Computed values

Q: What does r2SCAN+U give for Ca2AgPuO6 (C2/m)?
A: The V/N is 14 Å³ per atom.